Simulation summary

formula  space group  functional  Eg (HSE06+SOC) [eV]  HSE06 spin splitting at the valence band maximum [meV]  VBM Rashba splitting coefficient calculated with HSE06 [eV Å]  conduction-band ΔSO (HSE06+SOC) [eV]  CBM spin splitting (HSE06) [meV]  Rashba spin-orbit coupling parameter at the bottom of the conduction band in HSE06 [eV Å]  expt.
tetragonal strontium hafnate  P4mm, No. 99  HSE06 with spin-orbit coupling  5.32  0.000  0.00  0.235  6  0.21  SrHfO3 (cubic perovskite, Pm-3m): band gap = 6.1 eV